Sr6N2BiSb (space group Fm-3m) was studied in PBEsol, where its conventional cell volume equals 1099 Å³ and its number of atoms in the cell equals 40. CuGa8 intermetallic (space group I4/mmm) was studied in r2SCAN, where its volume of the conventional unit cell equals 300.4 Å³ and its number of atoms in the cell equals 18. SnAgBaNaTe2S2 (space group C2) was studied in PBEsol, where its unit-cell volume equals 456.7 Å³ and its number of atoms in the cell equals 16. the cesium lithium copper selenide CsLiCu2Se3 (space group P42/mmc) was studied in r2SCAN, where its unit-cell volume (Z = 2) equals 328.7 Å³. Within PBEsol, the calcium indium oxide CaIn5O8 (space group F-43m) is found to have a cell volume V (Z = 4) of 798.6 Å³. the rubidium lithium oxide RbLiO2 (space group P63/mmc) was studied in r2SCAN, where its conventional cell volume equals 112.7 Å³ and its number of formula units Z equals 2. Within r2SCAN, Mg3Ru2In5 intermetallic (space group Cm) is found to have a unit cell volume of 471.8 Å³ and a number of formula units Z of 2. the titanium technetium nitride TiTcN2 (space group Pmmn) was studied in r2SCAN, where its volume of the conventional unit cell equals 76.24 Å³, its number of atoms in the cell equals 8 and its volume per atom equals 9.530 Å³.